1. orthorhombic silver thioarsenate (Ag3AsS4) [Pmn21, No. 31], (010) surface, top layer 2 S, then 2 Ag: DFT (r2SCAN) surface energy σ 0.18 J/m2
2. K2AlF5 [P4/mmm], (110) surface: DFT (r2SCAN) surface energy σ 0.41 J/m2
3. rhombohedral GaInTi4HfC3 [R3m, No. 160], (0001) surface: DFT (r2SCAN) surface energy σ 1.82 J/m2
4. rhombohedral Pt2V3Nb3 [R32, No. 155], (10-10) surface, 6.1 Å film: DFT (PBEsol) surface energy σ 2.83 J/m2
5. hexagonal Sn3BN3 [P63/m, No. 176], (10-10) surface: DFT (r2SCAN) surface energy σ 0.41 J/m2
6. ScTi2N3 [Immm], (011) surface, ending in half a plane of Sc over N: DFT (r2SCAN) surface energy σ 2.54 J/m2
7. tetragonal Al11La [I41/amd, No. 141], (310) surface: DFT (r2SCAN) surface energy σ 0.95 J/m2
8. beta-CrPO4 [Cmcm], (001) surface, ending in half a plane of Cr over O: r2SCAN+U surface energy σ 1.33 J/m2
9. rhombohedral ordered GaP0.4Sb0.6 [R3m, No. 160], (11-20) surface, 4.1 Å film: PET-OMAD-S (machine-learned potential) surface energy σ 0.47 J/m2
10. rhombohedral Al2GaAgC [R-3m, No. 166], (01-15) surface: DFT (r2SCAN) surface energy σ 1.01 J/m2
11. hexagonal La2O3 [P-3m1], (10-10) surface, ending in half a plane of O over LaO: DFT (r2SCAN) surface energy σ 1.07 J/m2
12. tetragonal GaZn2Hf [P4/mmm, No. 123], (221) surface: r2SCAN+rVV10 surface energy σ 2.09 J/m2
13. cubic PtFe3N [Pm-3m, No. 221], (111) surface: DFT (r2SCAN) surface energy σ 1.99 J/m2
14. tetragonal Sc3BC3 [P4/mmm, No. 123], (110) surface, 11.7 Å film: DFT (r2SCAN) surface energy σ 1.26 J/m2
15. orthorhombic Mn ferrite (MnFe2O4) [Imma, No. 74], (110) surface: r2SCAN+U surface energy σ 0.98 J/m2
16. orthorhombic Pt2NiMo3 [Cmmm, No. 65], (111) surface: DFT (r2SCAN) surface energy σ 2.62 J/m2
17. orthorhombic MoTiKRbN4 [Pca21, No. 29], (101) surface: DFT (r2SCAN) (remark: may be polar) surface energy σ 1.11 J/m2
18. Be2PoTe [I-42d], (102) surface: r2SCAN+rVV10 surface energy σ 0.53 J/m2
19. Ni2In2Ge [P-3m1], (0001) surface, no spin: DFT (r2SCAN) surface energy σ 0.84 J/m2
20. tetragonal NiFeAcGe2 [I-4m2, No. 119], (105) surface: DFT (r2SCAN) surface energy σ 1.12 J/m2
21. monoclinic GeSiB5 [P21/c, No. 14], (100) surface: DFT (r2SCAN) surface energy σ 2.18 J/m2
22. rhombohedral ordered Ga0.5Al0.5Sb [R3m, No. 160], (11-26) surface: DFT (r2SCAN) surface energy σ 0.70 J/m2
23. Sr2CuMnO3S [P4/nmm], (102) surface, ending in O over Mn (out of SrMnO), SrO (out of SrMnO) and Cu: DFT (r2SCAN) surface energy σ 0.79 J/m2
24. monoclinic BaGe7N10 [Pc, No. 7], (001) surface: DFT (r2SCAN) (remark: may be polar) surface energy σ 1.82 J/m2
25. Ca5Pd2In [I4/mcm], (001) surface, ending in half a plane of In over 2 Ca: DFT (r2SCAN) surface energy σ 0.73 J/m2
26. Sr3GaRhO6 [R-3c], (10-11) surface, ending in half a plane of Rh over O: DFT (r2SCAN) surface energy σ 1.47 J/m2
27. Ge3N4 [P31c], (10-12) surface: DFT (r2SCAN) surface energy σ 2.17 J/m2
28. tetragonal AgFeZr4 [P4/mcc, No. 124], (101) surface, 8.4 Å film: DFT (PBEsol) surface energy σ 1.78 J/m2
29. defect spinel Ti3Zn2O8, (210) surface, top layer O, then Zn and TiO3: DFT (r2SCAN) surface energy σ 1.23 J/m2
30. tetragonal AlZnPt6 [P4/mmm, No. 123], (001) surface: DFT (r2SCAN) surface energy σ 1.88 J/m2
31. Co2B [I4/mcm], (111) surface: DFT (r2SCAN) surface energy σ 2.87 J/m2
32. triclinic Ga2Hg3Cu2S2Cl6 [P-1, No. 2], (10-2) surface: DFT (r2SCAN) surface energy σ 0.09 J/m2